First-principles data

Formula, Symmetry, Case, observed, Functional, Remark, Result
HfO2, "Pca21, orthorhombic", zirconium-for-hafnium substitution neighboring a zirconium-for-hafnium substitution, -, PBE0, -, transition level ε(0/-) measured from the VBM 5.94 eV
CaSnF6, "R-3, rhombohedral", hydrogen interstitial, -, r2SCAN with HSE06 band edges, -, transition level ε(+/-) measured from the VBM 6.23 eV; transition level ε(+/-) measured down from the CBM 1.92 eV
ordered Hf0.5Zr0.5O2, "Pc, monoclinic", "titanium-for-hafnium substitution neighboring an yttrium-for-zirconium substitution, an ordered alloy", -, PBE0, -, transition level ε(0/-) measured from the VBM 1.09 eV; transition level ε(-/2-) measured from the VBM 4.29 eV; transition level ε(2-/3-) measured from the VBM 5.69 eV
BaAgSeF, "P4/nmm, tetragonal", selenium antisite on the fluorine site, -, HSE, further charges may be stable, transition level ε(0/-) measured from the VBM 0.56 eV; transition level ε(0/-) measured down from the CBM 1.70 eV
ordered BeGe0.5Si0.5P2, "I-4, tetragonal", vacancy on the phosphorus sublattice, -, HSE, -, transition level ε(+/0) measured from the VBM 0.87 eV; transition level ε(+/0) measured down from the CBM 0.71 eV; transition level ε(0/-) measured from the VBM 1.43 eV; transition level ε(0/-) measured down from the CBM 0.15 eV
diamond cubic Si, -, substitutional tin neighboring a vacancy, -, r²SCAN, at or just beyond a band edge in HSE06, transition level ε(2+/+) measured from the VBM -0.17 eV
chalcopyrite ZnSnN2, -, carbon-for-nitrogen substitution, -, r2SCAN with HSE06 band edges, -, transition level ε(0/-) measured from the VBM 1.05 eV; transition level ε(0/-) measured down from the CBM 0.12 eV
layered hexagonal MgMoN2, -, magnesium antisite on the molybdenum site, -, HSE, -, transition level ε(-/2-) measured from the VBM 0.36 eV; transition level ε(-/2-) measured down from the CBM 0.88 eV
anti-bixbyite Mg3N2, -, lithium-for-magnesium substitution, -, DD-RSH-CAM, further charges may be stable, transition level ε(0/-) measured from the VBM 1.33 eV; transition level ε(0/-) measured down from the CBM 2.02 eV
Ag2HgSnSe3S, "Cm, monoclinic", vacancy on the sulfur sublattice, -, r2SCAN+rVV10 with HSE06 band edges, further charges may be stable, transition level ε(2+/0) measured from the VBM 0.15 eV; transition level ε(2+/0) measured down from the CBM 0.45 eV
BaGeTeO6, "P312, trigonal", vacancy on the tellurium sublattice, -, DD-RSH-CAM, -, transition level ε(3+/2+) measured from the VBM 1.77 eV; transition level ε(3+/2+) measured down from the CBM 5.28 eV; transition level ε(2+/+) measured from the VBM 3.63 eV; transition level ε(2+/+) measured down from the CBM 3.42 eV; transition level ε(-/2-) measured from the VBM 5.08 eV; transition level ε(-/2-) measured down from the CBM 1.98 eV
CaGa2Se4, "Fddd, orthorhombic", "selenium antisite on the gallium site, site 32h at 0.08 0.3 0.25", -, HSE, -, transition level ε(3+/+) measured from the VBM 0.34 eV; transition level ε(3+/+) measured down from the CBM 2.70 eV; transition level ε(-/3-) measured from the VBM 2.43 eV; transition level ε(-/3-) measured down from the CBM 0.61 eV
2H-AlN, -, silicon-for-aluminum substitution, -, HSE, -, transition level ε(+/-) measured from the VBM 5.54 eV; transition level ε(+/-) measured down from the CBM 0.06 eV
ordered CuIn0.5Al0.5Te2, "I-42m, tetragonal", magnesium-for-aluminum substitution, -, r2SCAN+rVV10 with HSE06 band edges, -, transition level ε(0/-) measured from the VBM 0.05 eV; transition level ε(0/-) measured down from the CBM 1.15 eV
Mg2SiO4, P-3m1, "F on O's site, site 6i at 0.19 0.81 0.22", -, r2SCAN with HSE06 band edges, -, transition level ε(+/-) measured from the VBM 5.19 eV; transition level ε(+/-) measured down from the CBM 1.48 eV
RbZnBe3F9, P-6c2, Tb on Zn's site, -, HSE, 4f levels left out, transition level ε(+/-) measured from the VBM 7.60 eV; transition level ε(+/-) measured down from the CBM 1.21 eV
CdS, "P63mc, hexagonal", "nitrogen-for-sulfur substitution, site 2b at 1/3 2/3 0.44", -, r2SCAN+rVV10 with HSE06 band edges, -, transition level ε(3+/2+) measured from the VBM 0.12 eV; transition level ε(3+/2+) measured down from the CBM 2.07 eV; transition level ε(0/-) measured from the VBM 0.71 eV; transition level ε(0/-) measured down from the CBM 1.48 eV
2H-SiC, P63mc, B on C's site, "SiC (6H, P63mc): defect level above the valence band = 723 meV (for B, acceptor, cubic site, photoluminescence); SiC (phase not stated): defect level above the valence band = 0.35 eV (for B, shallow boron acceptor)", HSE, further charges may be stable, transition level ε(0/-) measured from the VBM 0.62 eV; transition level ε(0/-) measured down from the CBM 2.54 eV
Ba3Al3As5, "R-3c, rhombohedral", "silicon-for-aluminum substitution, site 36f at 0.03 0.48 0.05", -, DD-RSH-CAM, further charges may be stable, transition level ε(+/-) measured from the VBM 1.55 eV; transition level ε(+/-) measured down from the CBM 0.55 eV
3R-CuInO2, -, vacancy on the copper sublattice, -, r2SCAN with HSE06 band edges, -, transition level ε(0/-) measured from the VBM 0.11 eV; transition level ε(0/-) measured down from the CBM 1.58 eV
zinc blende CdTe, "F-43m, cubic", indium-for-cadmium substitution, "CdTe (F-43m): defect level below the conduction band = 14 meV (for In, donor), defect level below the conduction band = 0.01 eV (for In, donor, substitutional)", HSE, -, transition level ε(+/0) measured from the VBM 1.56 eV; transition level ε(+/0) measured down from the CBM 0.01 eV
RbYO2, "R-3m, rhombohedral", chromium-for-yttrium substitution, -, HSE, -, transition level ε(3+/2+) measured from the VBM 0.29 eV; transition level ε(3+/2+) measured down from the CBM 4.88 eV; transition level ε(2+/+) measured from the VBM 1.02 eV; transition level ε(2+/+) measured down from the CBM 4.14 eV; transition level ε(+/0) measured from the VBM 1.47 eV; transition level ε(+/0) measured down from the CBM 3.69 eV
ordered AgSn0.5Ge0.5S2, "Pmn21, orthorhombic", vacancy on the silver sublattice, -, HSE, -, transition level ε(0/-) measured from the VBM 0.03 eV; transition level ε(0/-) measured down from the CBM 2.16 eV
ZnAlAsSe, "R3m, rhombohedral", vacancy on the arsenic sublattice, -, r2SCAN with HSE06 band edges, further charges may be stable, transition level ε(3+/+) measured from the VBM 0.54 eV; transition level ε(3+/+) measured down from the CBM 1.88 eV; transition level ε(+/-) measured from the VBM 1.21 eV; transition level ε(+/-) measured down from the CBM 1.20 eV; transition level ε(-/3-) measured from the VBM 2.37 eV; transition level ε(-/3-) measured down from the CBM 0.05 eV